Within r2SCAN meta-GGA, SrRh<sub>6</sub>SiBi<sub>3</sub> (#187) is found to have a σ<sub>abs</sub>/V for a small spherical nanoparticle in water at λ = 400–700 nm of 15 μm²/μm³ and a σ<sub>abs</sub>/V for a small spherical nanoparticle in water at λ = 700–1350 nm of 4.6 μm²/μm³.

Within r2SCAN+rVV10, the rubidium lithium thorium selenide Rb<sub>2</sub>Li<sub>2</sub>ThSe<sub>4</sub> (#12) is found to have a V<sub>zz</sub>(Rb) of -1.61 ×10²¹ V/m², a Rb-site field-gradient asymmetry parameter of 0.13, a Rb quadrupolar coupling constant C<sub>Q</sub> (absolute value) of 5.21 MHz, a highest-frequency Rb NQR line of 2.61 MHz, a V<sub>zz</sub>(Li) of -0.038 ×10²¹ V/m² and a Li-site field-gradient asymmetry parameter of 0.82.

Within r2SCAN meta-GGA, RuCoLa2Ge2 (P-4m2, tetragonal) is found to have a V/N of 21.3 Å^3/atom.

Within r2SCAN+rVV10, C<sub>6</sub>H<sub>7</sub>BrO<sub>4</sub> (#2) is found to have a ΔE(VB1–VB2) of 0.00 eV.

Within HSE06+SOC, Al0.9375Ga0.0625As0.9375Sb0.0625/Al0.25Ga0.75As on GaAs(110) is found to have a conduction-band offset (Al<sub>0.25</sub>Ga<sub>0.75</sub>As minus Al<sub>0.9375</sub>Ga<sub>0.0625</sub>As<sub>0.9375</sub>Sb<sub>0.0625</sub>) of 0.089 eV, a valence-band offset (Al<sub>0.9375</sub>Ga<sub>0.0625</sub>As<sub>0.9375</sub>Sb<sub>0.0625</sub> minus Al<sub>0.25</sub>Ga<sub>0.75</sub>As) of -0.233 eV, a calculated E<sub>g</sub>(Al<sub>0.9375</sub>Ga<sub>0.0625</sub>As<sub>0.9375</sub>Sb<sub>0.0625</sub>) of 1.769 eV and a calculated E<sub>g</sub>(Al<sub>0.25</sub>Ga<sub>0.75</sub>As) of 1.624 eV.

the barium zinc oxide BaZn<sub>2</sub>O<sub>3</sub> (#71) was studied in r2SCAN meta-GGA, where its hole effective mass along the b axis equals 0.46 m_0, its m<sub>h</sub>* along a equals 1.9 m_0 and its m*<sub>h</sub>,∥c equals 6.9 m_0.

Within BEEF-vdW, the cerium nickel carbide CeNiC<sub>2</sub> (#38) is found to have a formation energy per atom of -0.23 eV per atom.

Within r2SCAN meta-GGA, PrSbO<sub>4</sub> (#14) (at 300 K) is found to have an upper cut-off frequency enclosing 50% of the integrated spectral thermal conductivity κ(ω) of 57 cm-1 and an upper cut-off frequency enclosing 90% of the integrated spectral thermal conductivity κ(ω) of 220 cm-1.